Calculated properties

HfZrRuRh (F-43m, #216) / r²SCAN / hull distance: 74 meV per atom / crystal binding energy relative to isolated atoms: 6.74 eV/atom / DOS at the Fermi level: 0.77 per eV per atom / bare Sommerfeld coefficient: 7.28 mJ/(mol K²) / mass per unit volume: 11.41 g/cc / ΔHf (incl. SOC): -0.798 eV/atom
HgAsP (R3m, #160) / r²SCAN+rVV10 / vibrational entropy at 50 K: 39.9 J/(mol K) / vibrational entropy at 100 K: 69.6 J/(mol K) / vibrational entropy at 200 K: 109.2 J/(mol K) / vibrational entropy at 298 K: 135.9 J/(mol K) / vibrational entropy at 600 K: 186.0 J/(mol K) / vibrational entropy at 1000 K: 223.8 J/(mol K)